Calculated properties

monoclinic Sb$_4$Se$_3$S$_3$ in P2$_1$/m, #11, holes in the valence band by r2SCAN + SOC (remark: The undoped crystal's own electrons and holes change the coefficient by 10 μV/K or more up to 10¹⁸ per cm³ at 900 K, and the second set's often at heavier doping and lower temperature too. Those values hang on the gap, and on giving electrons and holes the same relaxation time. r2SCAN usually makes a gap too narrow. HSE06 gives these bands a gap of 1.47 eV) → Seebeck coefficient at 900 K (doping 1e+18 per cm³) 572 μV/K, Seebeck coefficient at 900 K (doping 1e+19 per cm³) 528 μV/K, Seebeck coefficient at 900 K (doping 1e+20 per cm³) 335 μV/K, Seebeck coefficient at 900 K (doping 1e+21 per cm³) 161 μV/K
rock salt LaSb in Fm$\bar{3}$m, #225, n-type carriers by HSE06 + SOC → Seebeck coefficient at 900 K (doping 1e+18 per cm³) -25 μV/K, Seebeck coefficient at 900 K (doping 1e+19 per cm³) -26 μV/K, Seebeck coefficient at 900 K (doping 1e+20 per cm³) -32 μV/K, Seebeck coefficient at 900 K (doping 1e+21 per cm³) -47 μV/K
orthorhombic HgCdSe$_2$ in Pmn2$_1$, #31, n-type carriers by r2SCAN + SOC (remark: The undoped crystal's own electrons and holes change the coefficient by 10 μV/K or more up to 10¹⁸ per cm³ at 600 K and up to 10¹⁹ at 900 K, and the second set's often at heavier doping and lower temperature too. Those values hang on the gap, and on giving electrons and holes the same relaxation time. r2SCAN usually makes a gap too narrow. HSE06 gives these bands a gap of 0.56 eV) → Seebeck coefficient at 900 K (doping 1e+18 per cm³) -109 μV/K, Seebeck coefficient at 900 K (doping 1e+19 per cm³) -108 μV/K
Ca4Bi2Te in I-42d, holes by r2SCAN + SOC (remark: The undoped crystal's own electrons and holes change the coefficient by 10 μV/K or more up to 10¹⁸ per cm³ at 900 K, and the second set's often at heavier doping and lower temperature too. Those values hang on the gap, and on giving electrons and holes the same relaxation time. r2SCAN usually makes a gap too narrow. HSE06 gives these bands a gap of 1.19 eV) → Seebeck coefficient at 900 K (doping 1e+18 per cm³) 494 μV/K, Seebeck coefficient at 900 K (doping 1e+19 per cm³) 338 μV/K, Seebeck coefficient at 900 K (doping 1e+20 per cm³) 169 μV/K, Seebeck coefficient at 900 K (doping 1e+21 per cm³) 51 μV/K
cubic Rb$_2$SeCl$_6$ in Fm$\bar{3}$m, #225, n-type carriers by HSE06 + SOC → Seebeck coefficient at 900 K (doping 1e+18 per cm³) -671 μV/K, Seebeck coefficient at 900 K (doping 1e+19 per cm³) -473 μV/K, Seebeck coefficient at 900 K (doping 1e+20 per cm³) -278 μV/K, Seebeck coefficient at 900 K (doping 1e+21 per cm³) -99 μV/K
gamma-AgI, n-type carriers by r2SCAN + SOC → Seebeck coefficient at 900 K (doping 1e+18 per cm³) -436 μV/K, Seebeck coefficient at 900 K (doping 1e+19 per cm³) -244 μV/K, Seebeck coefficient at 900 K (doping 1e+20 per cm³) -92 μV/K
monoclinic GeSi$_2$O$_6$ in C2/c, #15, holes in the valence band by HSE06 + SOC → Seebeck coefficient at 900 K (doping 1e+18 per cm³) 804 μV/K, Seebeck coefficient at 900 K (doping 1e+19 per cm³) 606 μV/K, Seebeck coefficient at 900 K (doping 1e+20 per cm³) 409 μV/K, Seebeck coefficient at 900 K (doping 1e+21 per cm³) 217 μV/K
monoclinic Ge$_3$AsP$_2$ in C2/m, #12, n-type carriers by r2SCAN + SOC (remark: The undoped crystal's own electrons and holes change the coefficient by 10 μV/K or more up to 10¹⁹ per cm³ at 900 K, and the second set's often at heavier doping and lower temperature too. Those values hang on the gap, and on giving electrons and holes the same relaxation time. r2SCAN usually makes a gap too narrow. HSE06 gives these bands a gap of 1.07 eV) → Seebeck coefficient at 900 K (doping 1e+18 per cm³) -268 μV/K, Seebeck coefficient at 900 K (doping 1e+19 per cm³) -494 μV/K, Seebeck coefficient at 900 K (doping 1e+20 per cm³) -320 μV/K, Seebeck coefficient at 900 K (doping 1e+21 per cm³) -153 μV/K
olivine-type LiMgPO$_4$, n-type carriers by r2SCAN + SOC → Seebeck coefficient at 900 K (doping 1e+18 per cm³) -552 μV/K, Seebeck coefficient at 900 K (doping 1e+19 per cm³) -355 μV/K, Seebeck coefficient at 900 K (doping 1e+20 per cm³) -170 μV/K
tetragonal InAlSb$_2$ in P$\bar{4}$m2, #115, n-type carriers by HSE06 + SOC → Seebeck coefficient at 900 K (doping 1e+18 per cm³) -558 μV/K, Seebeck coefficient at 900 K (doping 1e+19 per cm³) -367 μV/K, Seebeck coefficient at 900 K (doping 1e+20 per cm³) -206 μV/K, Seebeck coefficient at 900 K (doping 1e+21 per cm³) -104 μV/K
orthorhombic Ag$_3$PS$_4$ in Pmn2$_1$, #31, holes in the valence band by HSE06 + SOC → Seebeck coefficient at 900 K (doping 1e+18 per cm³) 678 μV/K, Seebeck coefficient at 900 K (doping 1e+19 per cm³) 480 μV/K, Seebeck coefficient at 900 K (doping 1e+20 per cm³) 287 μV/K, Seebeck coefficient at 900 K (doping 1e+21 per cm³) 123 μV/K
rhombohedral SrSnO$_3$ in R$\bar{3}$c, #167, n-type carriers by HSE06 + SOC → Seebeck coefficient at 900 K (doping 1e+18 per cm³) -491 μV/K, Seebeck coefficient at 900 K (doping 1e+19 per cm³) -296 μV/K, Seebeck coefficient at 900 K (doping 1e+20 per cm³) -123 μV/K
monoclinic Ba$_5$Si$_8$O$_{21}$ in C2/c, #15, holes in the valence band by r2SCAN + SOC (remark: The holes are so heavy that they may hop rather than move in bands, which the calculation assumes) → Seebeck coefficient at 900 K (doping 1e+18 per cm³) 821 μV/K, Seebeck coefficient at 900 K (doping 1e+19 per cm³) 622 μV/K, Seebeck coefficient at 900 K (doping 1e+20 per cm³) 424 μV/K, Seebeck coefficient at 900 K (doping 1e+21 per cm³) 230 μV/K
trigonal MgZnSnF$_6$ in P312, #149, holes in the valence band by r2SCAN + SOC → Seebeck coefficient at 900 K (doping 1e+18 per cm³) 742 μV/K, Seebeck coefficient at 900 K (doping 1e+19 per cm³) 543 μV/K, Seebeck coefficient at 900 K (doping 1e+20 per cm³) 347 μV/K, Seebeck coefficient at 900 K (doping 1e+21 per cm³) 168 μV/K
CaRh2Ge2 in I4/mmm, electrons by r2SCAN + SOC (remark: The undoped crystal's own electrons and holes change the coefficient by 10 μV/K or more up to 10²¹ per cm³ at 300 K, up to 10²¹ at 600 K and up to 10²¹ at 900 K, and the second set's often at heavier doping and lower temperature too. Those values, of which some even have their sign reversed, hang on the overlap, and on giving electrons and holes the same relaxation time. HSE06 gives these bands no gap) → Seebeck coefficient at 900 K (doping 1e+18 per cm³) 1 μV/K, Seebeck coefficient at 900 K (doping 1e+19 per cm³) 1 μV/K, Seebeck coefficient at 900 K (doping 1e+20 per cm³) 2 μV/K, Seebeck coefficient at 900 K (doping 1e+21 per cm³) 2 μV/K
orthorhombic SrAl$_2$(PO$_4$)$_2$F$_2$ in P2$_1$2$_1$2$_1$, #19, n-type carriers by HSE06 + SOC → Seebeck coefficient at 900 K (doping 1e+18 per cm³) -578 μV/K, Seebeck coefficient at 900 K (doping 1e+19 per cm³) -381 μV/K, Seebeck coefficient at 900 K (doping 1e+20 per cm³) -190 μV/K, Seebeck coefficient at 900 K (doping 1e+21 per cm³) -56 μV/K